Crystal; Space group; Method; Result
K2LiCoH6; Fm-3m, no. 225; r2SCAN+rVV10; cell volume (40 atoms) 438.0 Å³
Co3Ni2Ir6; P-1; DFT (r2SCAN); cell volume (11 atoms) 141.3 Å³